{"formula": "tetragonal HgCdS2", "sg": "P4/mmm", "xc": "PBEsol", "unit-cell volume [Å³]": 80.34, "number of formula units Z": 1, "volume per atom [Å³]": 20.09}
{"formula": "monoclinic Ni2CuAl4", "sg": "C2/m", "xc": "HSE06", "unit-cell volume (14 atoms) [Å³]": 191.2, "volume per atom [Å³]": 13.66}